DFT results

formula  symmetry  case  theory  remark  result
RbMg4Sb3  P4/mmm  -  AM05  doubtful  static dielectric constant ε0 17
HgCdS2  Pna21  electrons  HSE06 with spin–orbit coupling  -  S (900 K, doping 1e+18 cm⁻³) -378 μV/K; S (900 K, doping 1e+19 cm⁻³) -193 μV/K; S (900 K, doping 1e+20 cm⁻³) -68 μV/K
C10H10O4  P-1, No. 2  -  r²SCAN+rVV10  -  convex hull distance ΔE_hull 177 meV/atom; E_coh per atom 5.04 eV atom⁻¹; calculated density 1.50 g/cm3
Rb3Zr2I7  Amm2, No. 38  -  HSE06  -  calculated band gap 0.7 eV
L21 TbAg2In  -  -  r²SCAN  -  interband imaginary permittivity ε″ at 3 eV 11; interband imaginary permittivity ε″ at 5 eV 7.3
I41/amd Sn(100) on F-43m ZnSe(110)  -  -  r²SCAN+rVV10  this method failed a lab check: work of separation  ideal work of separation (W_sep) 0.41 J/m²
MgAl10O16  R3m, No. 160  hole carriers  HSE06 with spin–orbit coupling  The holes are so heavy that they may hop rather than move in bands, which the calculation assumes  (PF/τ)_max (300 K) 11 ×10¹⁰ W/(m K² s); (PF/τ)_max (600 K) 10 ×10¹⁰ W/(m K² s); (PF/τ)_max (900 K) 11 ×10¹⁰ W/(m K² s)
Fm-3m Rb2Te(110) covered by Fm-3m Au(100), fit 3  -  -  r²SCAN+rVV10 with HSE06 band edges  this method failed a lab check: a barrier's change between two metals on one substrate  electron barrier height 0.940 eV; hole barrier height 1.58 eV